DFT (r2SCAN) predicts that SrZn2Si2 (space group P21/m) has an unscreened Drude plasma energy of 3.44 eV, a smallest eigenvalue of the unscreened plasma frequency tensor of 1.43 eV, a lowest plasmon energy of 13.76 eV, a solar absorptance α_s (opaque) of 47 %, a daylight transmission at 10 nm thickness of 20 % and a width of the hyperbolic region of 0.01 eV.
DFT (r2SCAN) predicts that KSrB12 (space group No. 225) has an unscreened Drude plasma energy of 3.72 eV, a lowest plasmon energy of 1.64 eV, a photon-energy span of the clear window above the plasmon of 1.01 eV, a solar absorptance α_s (opaque) of 62 %, a daylight transmission at 10 nm thickness of 93 % and an interband ε_2 averaged over 800–2500 nm of 6.0.
DFT (r2SCAN) gives Sr2NiRuZn6 (space group No. 166) an unscreened Drude plasma energy of 3.14 eV, a smallest eigenvalue of the unscreened plasma frequency tensor of 3.09 eV, a lowest plasmon energy of 12.15 eV, a solar absorptance α_s (opaque) of 48 %, a daylight transmission at 10 nm thickness of 34 % and a width of the hyperbolic region of 0.00 eV.
DFT (r2SCAN) predicts that LaRhIrGe2 (space group P4/nmm) has an unscreened Drude plasma energy of 3.85 eV, a smallest eigenvalue of the unscreened plasma frequency tensor of 2.14 eV, a lowest plasmon energy of 15.73 eV, a Q_LSP (−ε′/ε″) at 633 nm of 0.14, a solar absorptance α_s (opaque) of 43 % and a daylight transmission at 10 nm thickness of 33 %.
DFT (r2SCAN) gives La4AuIn3 (space group No. 123) an unscreened Drude plasma energy of 3.54 eV, a smallest eigenvalue of the unscreened plasma frequency tensor of 3.45 eV, a lowest plasmon energy of 11.54 eV, a Q_LSP (−ε′/ε″) at 633 nm of 0.22, a solar absorptance α_s (opaque) of 40 % and a daylight transmission at 10 nm thickness of 24 %.
DFT (r2SCAN) predicts that Ti4Nb4Mo3 (space group No. 12) has an unscreened Drude plasma energy of 3.97 eV, a smallest eigenvalue of the unscreened plasma frequency tensor of 3.20 eV, a lowest plasmon energy of 10.53 eV, a Q_LSP (−ε′/ε″) at 633 nm of 0.20, a solar absorptance α_s (opaque) of 34 % and a daylight transmission at 10 nm thickness of 21 %.
DFT (r2SCAN) gives YAuSi (space group No. 71) an unscreened Drude plasma energy of 3.22 eV, a smallest eigenvalue of the unscreened plasma frequency tensor of 3.02 eV, a lowest plasmon energy of 14.09 eV, a Q_LSP (−ε′/ε″) at 633 nm of 0.23, a solar absorptance α_s (opaque) of 48 % and a daylight transmission at 10 nm thickness of 32 %.
DFT (r2SCAN) predicts that Bi2Ta3S6 (space group P63/mcm) has an unscreened Drude plasma energy of 2.53 eV, a lowest plasmon energy of 20.12 eV, a solar absorptance α_s (opaque) of 63 %, a daylight transmission at 10 nm thickness of 44 %, a width of the hyperbolic region of 0.00 eV and an interband ε_2 averaged over 800–2500 nm of 7.8.
DFT (r2SCAN) gives Fe3Ni (space group No. 71) an unscreened Drude plasma energy of 6.90 eV, a smallest eigenvalue of the unscreened plasma frequency tensor of 6.68 eV, a lowest plasmon energy of 8.74 eV, a Q_LSP (−ε′/ε″) at 633 nm of 0.32, a solar absorptance α_s (opaque) of 34 % and a daylight transmission at 10 nm thickness of 27 %.
DFT (r2SCAN) predicts that La5InAl5 (space group No. 187) has an unscreened Drude plasma energy of 2.11 eV, a smallest eigenvalue of the unscreened plasma frequency tensor of 2.03 eV, a lowest plasmon energy of 12.06 eV, a Q_LSP (−ε′/ε″) at 633 nm of 0.10, a solar absorptance α_s (opaque) of 40 % and a daylight transmission at 10 nm thickness of 19 %.
DFT (r2SCAN) predicts that Ti5BBi3 (space group No. 193) has an unscreened Drude plasma energy of 1.89 eV, a smallest eigenvalue of the unscreened plasma frequency tensor of 1.74 eV, a lowest plasmon energy of 16.63 eV, a solar absorptance α_s (opaque) of 46 %, a daylight transmission at 10 nm thickness of 23 % and a width of the hyperbolic region of 0.00 eV.
DFT (r2SCAN) predicts that La5Sn (space group C2/m) has an unscreened Drude plasma energy of 3.47 eV, a smallest eigenvalue of the unscreened plasma frequency tensor of 3.06 eV, a lowest plasmon energy of 9.95 eV, a Q_LSP (−ε′/ε″) at 633 nm of 0.49, a solar absorptance α_s (opaque) of 32 % and a daylight transmission at 10 nm thickness of 22 %.
DFT (r2SCAN) predicts that ZrPdZn (space group No. 71) has an unscreened Drude plasma energy of 4.60 eV, a smallest eigenvalue of the unscreened plasma frequency tensor of 3.96 eV, a lowest plasmon energy of 13.45 eV, a Q_LSP (−ε′/ε″) at 633 nm of 0.28, a solar absorptance α_s (opaque) of 39 % and a daylight transmission at 10 nm thickness of 20 %.
DFT (r2SCAN) predicts that SrAg6In4 (space group No. 174) has an unscreened Drude plasma energy of 5.51 eV, a smallest eigenvalue of the unscreened plasma frequency tensor of 5.09 eV, a lowest plasmon energy of 8.70 eV, a Q_LSP (−ε′/ε″) at 633 nm of 1.5, a solar absorptance α_s (opaque) of 24 % and a daylight transmission at 10 nm thickness of 36 %.
DFT (r2SCAN) gives BaGa2 (space group Imma) an unscreened Drude plasma energy of 2.26 eV, a smallest eigenvalue of the unscreened plasma frequency tensor of 1.87 eV, a lowest plasmon energy of 11.27 eV, a solar absorptance α_s (opaque) of 43 %, a daylight transmission at 10 nm thickness of 15 % and a width of the hyperbolic region of 0.00 eV.
DFT (r2SCAN) gives Cr3Ni (space group No. 65) an unscreened Drude plasma energy of 2.79 eV, a smallest eigenvalue of the unscreened plasma frequency tensor of 2.38 eV, a lowest plasmon energy of 12.48 eV, a solar absorptance α_s (opaque) of 44 %, a daylight transmission at 10 nm thickness of 16 % and a width of the hyperbolic region of 0.00 eV.